{"compound": "Ba3 Ge2 In3 O14 Ta1", "space_group": "P3, #143", "method": "hybrid DFT (HSE06)", "volume of the conventional unit cell [Å³]": 363.6, "number of atoms in the cell": 23}
{"compound": "Pd5 Sn1 Zr1", "space_group": "P4/mmm, #123", "method": "DFT (r2SCAN)", "unit cell volume [Å³]": 121.3, "number of formula units Z": 1}
{"compound": "Ag2 Al1 Ti2", "space_group": "I4/mmm, #139", "method": "DFT (PBEsol)", "conventional cell volume [Å³]": 161.5, "number of atoms in the cell": 10}
{"compound": "MgMnRhPt", "space_group": "F-43m", "method": "MACE-MPA-0 (machine-learned potential)", "unit cell volume (Z = 4) [Å³]": 237.7, "volume per atom [Å³]": 14.86}
{"compound": "In2 Ni1 Pd1 Zn2 Zr2", "space_group": "P-4m2, #115", "method": "DFT-LDA", "unit-cell volume (Z = 1) [Å³]": 130.4}
{"compound": "zinc-blende GaP", "space_group": "F-43m", "method": "PBE+D3", "unit cell volume (Z = 4) [Å³]": 166.4}
{"compound": "Ba1 I1 O6 Tb1", "space_group": "P312, #149", "method": "DFT (r2SCAN)", "volume of the conventional unit cell (9 atoms) [Å³]": 152.6}
{"compound": "Al5 As6 Ga1", "space_group": "P31m, #157", "method": "DFT (PBEsol)", "conventional cell volume (Z = 1) [Å³]": 274.7}
{"compound": "TiMoC2", "space_group": "R-3m", "method": "DFT (PBEsol)", "unit-cell volume (hexagonal axes) [Å³]": 119.6, "number of formula units Z": 3}
{"compound": "Al8 Mg3", "space_group": "C2/m, #12", "method": "DFT (r2SCAN)", "unit cell volume (22 atoms) [Å³]": 385.0}
{"compound": "YAu2", "space_group": "I4/mmm", "method": "PET-OMat-S (machine-learned potential)", "unit cell volume [Å³]": 127.2, "number of atoms in the cell": 6}
{"compound": "F6 Ge1 Na1 Tl1", "space_group": "F-43m, #216", "method": "PET-MAD-S 1.6 (machine-learned potential)", "conventional cell volume (36 atoms) [Å³]": 565.5, "volume per atom [Å³]": 15.71}